LDA predicts that Ir2Pt2Zn in R-3m has a cell volume (hexagonal axes, Z = 6) of 419.1 Å³.

LDA predicts that TaWMo3As5 in P3m1 has a volume of the unit cell of 158.7 Å³ and a number of formula units Z of 1.

r²SCAN+SOC predicts that Ga₄SbAsBi₂ in I4̄ has a conventional cell volume of 460.0 Å³ and a number of formula units Z of 2.

r²SCAN gives Rb₄Au₃Cd in Pmm2 a unit cell volume of 306.2 Å³ and a number of atoms in the cell of 8.

PET-MAD-S 1.6 (machine-learned potential) gives NbRh7 in Fm-3m a volume of the unit cell (Z = 4) of 450.4 Å³ and a volume per atom of 14.07 Å³.

r²SCAN gives LaY2Au2Zn2Si4 in Immm a cell volume V (22 atoms) of 434.3 Å³.

r²SCAN gives CaAg₃In₂ in Cmcm a unit cell volume of 552.5 Å³ and a number of formula units Z of 4.

r²SCAN predicts that CaPbMo₂O₈ in I4̄ has a unit cell volume of 336.5 Å³, a number of atoms in the cell of 24 and a volume per atom of 14.02 Å³.

LDA predicts that antiperovskite Ti₃AlN has a unit cell volume of 66.42 Å³ and a number of formula units Z of 1.

PET-OMat-S (machine-learned potential) predicts that Sn3As4 in P-43m has a cell volume (7 atoms) of 203.8 Å³.

PET-OMat-S (machine-learned potential) gives SrHfV₂O₈ in C2/m a cell volume V (24 atoms) of 385.4 Å³ and a volume per atom of 16.06 Å³.

PET-OMat-S (machine-learned potential) gives spinel LiTi₂O₄ in Fd3̄m a unit-cell volume of 605.1 Å³ and a number of formula units Z of 8.